Simulation summary

Task: estimate the r2SCAN+U+rVV10 result for InSn2VCl8 [P-1].
Answer: effective density of valence states at 300 K 2.8e+20 per cm³, distance to the next valence band of its spin 0.15 eV and distance to the valence top of the other spin 0.16 eV

Task: estimate the r2SCAN+rVV10 result for Cs2Ag2Ni(SCN)6·2H2O [P21/c].
Answer: effective density of valence states at 300 K 1e+20 per cm³, distance to the next valence band of its spin 0.00 eV and distance to the valence top of the other spin 0.02 eV

Task: estimate the r2SCAN+U result for MgCr2O2(PO4)2 [P-1].
Answer: effective density of valence states at 300 K 3.4e+20 per cm³, distance to the next valence band of its spin 0.03 eV and distance to the valence top of the other spin 0.75 eV

Task: estimate the r2SCAN+rVV10 result for Fr2KYbCl6 [Fm-3m].
Answer: effective density of valence states at 300 K 2.2e+20 per cm³, distance to the next valence band of its spin 0.00 eV and distance to the valence top of the other spin 0.15 eV

Q: What does r2SCAN+rVV10 give for CsRbNpS3 [C2/c]?
A: The effective density of valence states at 300 K is 3.1e+20 per cm³, the distance to the next valence band of its spin is 0.00 eV and the distance to the valence top of the other spin is 0.72 eV.

Q: What does r2SCAN+U give for RbBaMoF6 [P-31c]?
A: The effective density of valence states at 300 K is 1.5e+21 per cm³ and the distance to the next valence band of its spin is 0.00 eV.

Q: What does r2SCAN+U give for TiVO4 [I41md]?
A: The effective density of valence states at 300 K is 3.3e+20 per cm³, the distance to the next valence band of its spin is 0.00 eV and the distance to the valence top of the other spin is 0.70 eV.

Task: estimate the r2SCAN+U result for AgCoScF6 [P-31c].
Answer: effective density of valence states at 300 K 8.9e+20 per cm³, distance to the next valence band of its spin 0.00 eV and distance to the valence top of the other spin 0.06 eV

Q: What does r2SCAN+rVV10 give for Cs2NaAmBr6 [Fm-3m]?
A: The effective density of valence states at 300 K is 4.9e+20 per cm³, the distance to the next valence band of its spin is 0.00 eV and the distance to the valence top of the other spin is 0.99 eV.

Task: estimate the DFT (r2SCAN) result for In3NpF7 [Cm].
Answer: effective density of valence states at 300 K 1.1e+20 per cm³, distance to the next valence band of its spin 0.01 eV and distance to the valence top of the other spin 0.07 eV

Q: What does DFT (r2SCAN) give for Pa2Am4O11 [C2]?
A: The effective density of valence states at 300 K is 1.7e+21 per cm³, the distance to the next valence band of its spin is 0.01 eV and the distance to the valence top of the other spin is 2.41 eV.

Task: estimate the r2SCAN+U result for MnInWO6 [P42nm].
Answer: effective density of valence states at 300 K 1e+20 per cm³, distance to the next valence band of its spin 0.00 eV and distance to the valence top of the other spin 1.01 eV